Computed values

compound; symmetry; functional; result
GaAlN2; Pmc21; HSE06; "conventional cell volume 86.96 Å³; number of formula units Z 2"
Cd2ScPd3; P4/mmm, tetragonal; r2SCAN; "conventional cell volume 103.9 Å³; number of atoms in the cell 6"
CsNaAg2Se2; P-3m1, trigonal; HSE06; "conventional cell volume 163.0 Å³; number of formula units Z 1"
cubic CsSnI3; -; r2SCAN; "conventional cell volume 243.3 Å³; number of atoms in the cell 5"
La2Rh3Pt; R-3m, rhombohedral; r2SCAN; "conventional cell volume (hexagonal axes) 341.3 Å³; number of atoms in the cell 18; volume per atom 18.96 Å³"
Pb3ZrTiSnO9; Pm, monoclinic; MACE-MPA-0 (machine-learned potential); "conventional cell volume 217.3 Å³; number of atoms in the cell 15"
AlB7As8; Fmm2, orthorhombic; MACE-MPA-0+D3(BJ) (machine-learned potential); conventional cell volume (64 atoms) 1230 Å³
Sn6Ge2SSe5Te2; Pm, monoclinic; optB88-vdW; "conventional cell volume 477.2 Å³; number of formula units Z 1; volume per atom 29.82 Å³"